compound & space group & system & theory & remark & S at carrier concentration 1e+18 cm⁻³ and T = 900 K [μV/K] & S at carrier concentration 1e+19 cm⁻³ and T = 900 K [μV/K] & S at carrier concentration 1e+20 cm⁻³ and T = 900 K [μV/K] & S at carrier concentration 1e+21 cm⁻³ and T = 900 K [μV/K] \\
\hline
SrPdF₆ & No. 148 & hole carriers & HSE06 + spin-orbit coupling & The holes are so heavy that they may hop rather than move in bands, which the calculation assumes & 880 & 682 & 483 & 284 \\
SrCaZr2O6 & Cmmm & holes & r2SCAN + spin-orbit coupling & - & 857 & 658 & 461 & 271 \\